Computed values

vdW-DF predicts that zincblende magnesium telluride has a unit cell volume (8 atoms) of 284.8 Å³ and a volume per atom of 35.60 Å³.